[r²SCAN+U+rVV10] triclinic C2H20CuLi2N6O22P6 [P-1, no. 2]: energy above the convex hull = 35 meV/atom, ρ = 2.16 g/cm3
[SevenNet-0 (machine-learned potential)] tetragonal intermetallic Mo5CuAl2 [P-4m2, no. 115]: B0 = 200 GPa
[DFT-LDA] HgAsP [R3m] (remark: without LO-TO splitting): highest phonon wavenumber at q = 0 (without LO–TO splitting) = 405 1/cm
[r2SCAN meta-GGA] orthorhombic intermetallic Sc6Cu5In [Cmmm, no. 65]: mean atomic volume = 17.9 Å³/atom
[r²SCAN+rVV10 with HSE06 band edges] tetragonal potassium cadmium antimonide (KCdSb) [P4/nmm, no. 129], Cd_Sb defect, Δμ at the growth limit of lowest defect ΔHf: formation energy with the Fermi level at midgap = 1.29 eV
[r2SCAN meta-GGA] monoclinic CaAs2O6 [C2/c, no. 15]: ρ = 3.50 g/cm3, formation energy ΔEcp relative to the most competing phases = 77 meV/atom, energy of cohesion = 4.62 eV/atom
[DD-RSH-CAM] triclinic C4H4Br2 [P-1, no. 2], fixed C4H4I2 cell: calculated direct gap Eg,dir = 6.096 eV
[r2SCAN meta-GGA] MgTi4S8 [R-3m], P substituting for S (3-fold site), 1 in 32: substitution energy = 1.89 eV
[r2SCAN meta-GGA] triclinic VAg2BaSeS3 [P1, no. 1]: elastic constant C11 = 60.2 GPa, elastic constant C12 = 32.7 GPa, elastic constant C13 = 30.9 GPa, elastic constant C22 = 52.7 GPa, elastic constant C23 = 22.4 GPa, elastic constant C33 = 63.7 GPa
[r2SCAN meta-GGA] trigonal barium calcium ruthenium oxide (Ba3CaRu2O9) [P-3m1, no. 164]: average linear CTE at 1000 K = 12.0 ×10⁻⁶ K⁻¹, average linear CTE at 1300 K = 12.1 ×10⁻⁶ K⁻¹
[GGA-PBEsol] trigonal dysprosium oxide (Dy2O3) [P-3m1, no. 164]: electronic density of states near the Fermi level (within about 0.2 eV) = 2.358 states/eV per atom, spin polarization near the Fermi level = -100 %, largest single-site spin moment (m_max) = 4.827 Bohr magnetons
[r2SCAN meta-GGA] orthorhombic ZrCuNaTeSe2 [Cmcm, no. 63]: Te 5p-band center vs. EF (occupied states) = -3.36 eV, n(Se 4p) per atom summed over filled states = 4.8, Se 4p-band center vs. EF (occupied states) = -3.72 eV